Simulation summary

crystal; space group; system; functional; remark; r2SCAN CO2* dissociation barrier [eV]; CO2 dissociation barrier starting from the gas-phase molecule at the r2SCAN level [eV]
FeNi7; Fm-3m; (111) surface; r²SCAN; on the FeNi3 side of (111), C next to Ni, O to Fe and Ni; 0.37; 0.207